DFT results

Formula  Space group  Functional  Remark  Result
Ca4Al2TaNbO12  I4/mmm  MACE-MPA-0 (machine-learned potential)  -  conventional cell volume (40 atoms) 478.1 Å³
Al5GaSb5As  P1  PET-OMAD-S+D3(BJ) (machine-learned potential)  -  conventional cell volume (Z = 1) 323.9 Å³
C3Hf4N  R-3m  PBE  -  conventional cell volume (hexagonal axes) 299.1 Å³; number of atoms in the cell 24; volume per atom 12.46 Å³
half-Heusler TaFeSb  F-43m  PBEsol  -  conventional cell volume 205.5 Å³; number of formula units Z 4
Sr16Nb7AsO24N8  Amm2  r2SCAN  -  conventional cell volume 1635 Å³; number of formula units Z 2; volume per atom 14.60 Å³
B4C4SrTi  P4/m  PET-OMAD-S (machine-learned potential)  -  conventional cell volume 96.45 Å³; number of atoms in the cell 10
Ag2CuGeTe4  I-42m  r2SCAN  -  conventional cell volume (16 atoms) 469.0 Å³; volume per atom 29.31 Å³
Au4Be3  I4/mmm  r2SCAN  -  conventional cell volume (Z = 2) 189.1 Å³
LaTiSb3  Pbcm  r2SCAN+rVV10  -  conventional cell volume 531.4 Å³; number of atoms in the cell 20
Cl3Ga  C2/m  optB86b-vdW  -  conventional cell volume 459.8 Å³; number of atoms in the cell 16
BiGaHf2Pd2  I-42d  r2SCAN  -  conventional cell volume (Z = 4) 498.0 Å³
antiperovskite Mn4N  Pm-3m  PBE  doubtful  conventional cell volume (5 atoms) 52.29 Å³
La6SnTe5  C2/m  r2SCAN+rVV10  -  conventional cell volume (24 atoms) 819.4 Å³
Hg2SSe  P-4m2  r2SCAN+rVV10  -  conventional cell volume 109.0 Å³; number of formula units Z 1
BP  P63/mmc  LDA  -  conventional cell volume (Z = 2) 62.06 Å³; volume per atom 15.52 Å³
monoclinic Ge2In2O7  -  r2SCAN  -  conventional cell volume (22 atoms) 286.4 Å³
CaN2RbSc  P-4m2  PBE  -  conventional cell volume 121.5 Å³; number of atoms in the cell 5
AgNiAl2  P-6m2  EAM (force field)  doubtful: it relaxed to a cell whose proportions differ from the given one's by over 8%  conventional cell volume (4 atoms) 61.68 Å³; volume per atom 15.42 Å³
Ag2Al7BiGa2S16  C2  HSE06  -  conventional cell volume 1276 Å³; number of atoms in the cell 56
Ba3HgPd8  R3m  r2SCAN  -  conventional cell volume (hexagonal axes, Z = 3) 754.9 Å³
Ca2Ni3P  R-3m  PBEsol  -  conventional cell volume (hexagonal axes, 18 atoms) 263.8 Å³
CSiTi2 MAX phase  -  r2SCAN+rVV10  -  conventional cell volume 102.3 Å³; number of atoms in the cell 8; volume per atom 12.79 Å³
AlAuCuGa  F-43m  HSEsol+SOC  -  conventional cell volume (16 atoms) 235.3 Å³; volume per atom 14.71 Å³
AlAsGaN  P3m1  SevenNet-0 (machine-learned potential)  -  conventional cell volume 68.68 Å³; number of formula units Z 1; volume per atom 17.17 Å³